Simulation summary

Formula	Space group	System	Method	Magnetization M [μB/atom]
CuLi2BSb2	P-4m2	-	r²SCAN	0.00
BaSeS	Cc	-	r²SCAN	0.00
AgCNi3	Pm-3m	same cell size and shape as MgCNi3	r²SCAN	0.17
CuRb2P3S9	P1	-	r²SCAN	0.00